DFT results

We ran PBEsol+SOC on OsLaGe3 [I4mm] and found that its phonon energy below which half of the resistivity at 77 K lies is 12 meV.